Calculated properties

[r2SCAN+rVV10] C5H11Cl2O3V (#2): C11 = 25.5 GPa, C12 = 6.3 GPa, C13 = 11.4 GPa, C22 = 25.6 GPa, C23 = 8.6 GPa, C33 = 20.4 GPa
[r2SCAN+U] Ca2Mn2O5 (#55): C44 = 82.5 GPa, C55 = 89.2 GPa, C66 = 91.6 GPa
[r2SCAN] Zr4MnNiP2 (#6): C44 = 104 GPa, C55 = 80.0 GPa, C66 = 88.6 GPa, C15 = -9.0 GPa, C25 = 5.6 GPa, C35 = -4.5 GPa
[r2SCAN] Zr2NiGeSi (#12): C11 = 267 GPa, C12 = 119 GPa, C13 = 79.7 GPa, C22 = 238 GPa, C23 = 121 GPa, C33 = 271 GPa
[r2SCAN] Sc2Ni2Ga3 (#12): C46 = -7.0 GPa
[r2SCAN] Hf2TiN3 (#71): C11 = 483 GPa, C12 = 116 GPa, C13 = 166 GPa, C22 = 595 GPa, C23 = 127 GPa, C33 = 459 GPa
[r2SCAN+U] CoInF5 (#15): C46 = -5.8 GPa
[r2SCAN+rVV10] C2H3AgN4 (#15): C44 = 9.6 GPa, C55 = 29.1 GPa, C66 = 11.8 GPa, C15 = 16.1 GPa, C25 = 26.4 GPa, C35 = 13.5 GPa
[r2SCAN+U] SrNi2(AsO4)2 (#148): C11 = 193 GPa, C12 = 80.1 GPa, C13 = 42.3 GPa, C33 = 64.0 GPa, C44 = 45.8 GPa, C14 = -4.8 GPa
[r2SCAN] BaSnGe (#156): C11 = 83.3 GPa, C12 = 23.3 GPa, C13 = 26.7 GPa, C33 = 58.6 GPa, C44 = 33.6 GPa, C14 = -15.3 GPa
[r2SCAN] CaCuAsO4 (Imma): C44 = 34.0 GPa, C55 = 38.7 GPa, C66 = 31.4 GPa
[r2SCAN+rVV10] ZnIn2Te2Se2 (#5): C44 = 25.0 GPa, C55 = 10.3 GPa, C66 = 23.5 GPa, C15 = 0.0 GPa, C25 = -0.1 GPa, C35 = 0.9 GPa